Calculations on Ag3PS4 (Pmn21) (+6.75% shear strain between [001] and [010]) with PET-OMAD-S (machine-learned potential) yield an energy relative to the unstrained cell of 3.548 meV/atom and a shear stress of 0.808 GPa.
Calculations on Si1 Zr2 (I4/mcm) (biaxially strained by +1.6% in the (001) plane) with PET-OMat-S (machine-learned potential) yield an energy relative to the unstrained cell of 7.368 meV/atom and a mean in-plane stress, positive in tension of 3.930 GPa.